Simulation summary

hybrid DFT (HSE06) predicts that Br6 Na3 Sc1 in #163 has a theoretical Eg^dir of 4.87 eV, a theoretical Eg (with SOC) of 4.70 eV, a theoretical density of 3.21 g/cm3 and a ΔE vs. competing phases of 0 meV/atom.
HSE06 with spin-orbit coupling where it matters, over all directions predicts that H2 O4 Si1 Sr1 in #9 has an electron band mass of 0.45 m_e.
hybrid DFT (HSE06) predicts that Mg2WMoN4 in P-6m2 has a theoretical Eg^dir of 2.28 eV, a theoretical Eg (with SOC) of 1.03 eV and a theoretical minimum direct band gap with spin-orbit coupling of 2.19 eV.
r2SCAN+rVV10 gives Al1 H12 O12 Sb1 Zn2 in #147 an atomic volume of 8.7 Å^3/atom.
r2SCAN+U shifted to the HSE06 gap gives Cr1 F5 Mg1 S1 in #2 a n(589 nm) at 20° from c of 1.68, a n(589 nm) at 64° from the a axis of 1.85 and a n(589 nm) at 26° from the a axis of 2.20.
AM05 gives BaFe2Se3 in Pnma a formation energy from the elements of -0.83 eV atom⁻¹.
PET-OMat-S (machine-learned potential) gives AuPbSb in F-43m a longitudinal sound velocity vl (polycrystalline) of 2.502 km/s, a polycrystalline shear wave velocity of 0.828 km/s and a Debye temperature ΘD from the average sound velocity of 92.28 K.
DFT (r2SCAN) gives Ag2 Au8 Ga1 in #12 a CIE 1976 lightness of 88, an a* coordinate in CIELAB color space of 2, a CIELAB b* of 20 and a chroma in the CIE L*a*b* colour space of 20.
DFT (r2SCAN) gives Ba2 Pd1 Pt3 Sn4 in #115 a NN Pd–Sn separation of 2.70 Å, a NN Pt–Sn separation of 2.70 Å and a NN Ba–Pd separation of 3.55 Å.
r2SCAN+rVV10 predicts that a (1110) slab of ordered Mg0.2Hg0.8S in #119 (terminated by MgHg4S5 over MgHg4S5) has a surface formation energy of 0.44 J/m2.
r2SCAN+rVV10 gives C22H27Cl2NPb in C2 a me* at 13° from c of 3.3 m_e, an electron effective mass at 13° from the normal to the bc plane of 3.7 m_e and an electron effective mass along the b axis of 3.9 m_e.
r2SCAN+rVV10 gives the neutral point defect Va_S in S1 Se1 Sn1 in #186 (under sulfur-rich conditions) a change in total magnetic moment of 0.0 μ_B.
r2SCAN+rVV10 gives K1 La1 Po2 in #166 an in-plane electron effective mass m*ab of 0.53 m_e and an effective mass of electrons along the crystallographic c axis of 0.69 m_e.
DFT (r2SCAN) predicts that C1 Ti1 V2 in #63 has a frequency of the lowest Γ-point optical mode (negative values denote imaginary frequencies) of 187.5 cm-1.
DFT (r2SCAN) predicts that a (110) slab of O4 Ti1 Zn2 in #95 (terminated by half a plane of Zn over O, from the bulk band edges) has a surface electron affinity (EA) of 3.68 eV.
DFT (r2SCAN) gives Ru4 Sc3 Sn1 in #166 a position of the reflectivity dip of 680 nm and a reflectance R(λ_dip) of 35 %.
r2SCAN+rVV10 gives C13H16O4 in P21 an effective hole mass parallel to b of 5.2 m_e and a hole effective mass at 26° from the a axis of 23 m_e.
GFN1-xTB (tight binding) predicts that ordered Sn0.25Ge0.5Si0.25C in #40 has an atomic volume of 12.2 Å^3/atom.
r2SCAN shifted to the HSE06 gap predicts that F3 I1 Sr2 in #12 has a static index of refraction (electronic only) of 1.72, an electronic dielectric constant of 2.95, a n(589 nm) of 1.75, a birefringence in the long-wavelength limit of 0.045, a birefringence at a wavelength of 589 nm of 0.052 and an Abbe value of 34.
DFT (r2SCAN) predicts that Li3 O8 V5 in #166 has a maximum local moment m_max of 1.80 μ_B, a spontaneous magnetization of 0.13 T and an E(lowest non-FM order) − E(FM) of -205 meV per magnetic atom.
r2SCAN+SOC predicts that free carriers (electrons) in Al1 Au1 S2 in #194 has a thermopower S with 1e+18 carriers/cm³ at 600 K of -529 μV/K, a thermopower S with 1e+19 carriers/cm³ at 600 K of -333 μV/K, a thermopower S with 1e+20 carriers/cm³ at 600 K of -152 μV/K and a thermopower S with 1e+21 carriers/cm³ at 600 K of -44 μV/K.
r2SCAN+U shifted to the HSE06 gap predicts that Cs2 Mn1 Na1 O4 in #11 has a static index of refraction (electronic only) of 1.81, an electronic dielectric constant of 3.27, a n(589 nm) of 1.85, a birefringence in the long-wavelength limit of 0.035, a birefringence at a wavelength of 589 nm of 0.040 and an Abbe value of 23.
DFT-PBEsol gives MnNi8Pt2Pd in Amm2 an atomic volume of 11.8 Å^3/atom.
DFT (r2SCAN) predicts that Au1 Mg1 Pd1 Y1 in #216 has a formation energy from the elements of -0.80 eV atom⁻¹.
r2SCAN+rVV10 shifted to the HSE06 gap gives Cs3PrNd2Te6 in C2/m (remark: 4f levels left out) a theoretical absorption onset relative to the band gap of 0.69 eV, a direct absorption edge (α = 10 μm⁻¹) of 2.69 eV, a direct optical absorption coefficient α at λ = 589 nm of 0.00 per μm and a η_max of an ideal 0.5 μm thick solar cell (direct transitions only) of 7.7 %.
DFT (r2SCAN) gives Ag1 Be2 Cl6 Na1 in #15 a formation energy from the elements of -1.52 eV atom⁻¹.
DFT-PBEsol predicts that Hf1 Mo2 N6 Nb3 in #156 has a frequency of the lowest Γ-point optical mode (negative values denote imaginary frequencies) of 59.04 cm-1, a phonon resistivity ρph perpendicular to c at T = 300 K of 43.23 micro-ohm cm, a phonon-induced electrical resistivity in the c direction at 300 K of 825.8 micro-ohm cm, an electron-phonon coupling constant λ of 0.922 and a 300 K electron mean free path of 2.759 nm.
DFT (r2SCAN) gives O12 Sb5 Sm3 in #217 a shear modulus of elasticity of 44.6 GPa, a Young's modulus E of 110 GPa, a Poisson ratio (ν) of 0.23, a theoretical density of 6.35 g/cm3, a bulk modulus (K) of 67.5 GPa and an AU of 0.06.
DFT (r2SCAN) predicts that Ir1 O6 Sr1 Ti1 in #149 has a distance to the convex hull of 39 meV/atom, a cohesive energy Ec of 5.60 eV atom⁻¹, a theoretical density of 5.68 g/cm3 and a formation energy with SOC of -2.208 eV atom⁻¹.
DFT (r2SCAN) predicts that a (001) slab of Ba2 Nd1 O6 Ru1 in #12 (terminated by half a plane of Nd over O) (remark: 4f levels left out) has a height of occupied surface states above the valence-band maximum (VBM) of 0.25 eV and an isotropic part of the surface stress tensor (positive for tension) of 1.1 N/m.
DFT (r2SCAN) gives ordered Hf0.75Zr0.25O2 in #121 a theoretical Eg^dir of 5.06 eV and a theoretical Eg (with SOC) of 5.04 eV.
DFT (r2SCAN) predicts that Cu2 Hg1 S2 Se2 Si1 in #42 has a K0 of 71 GPa.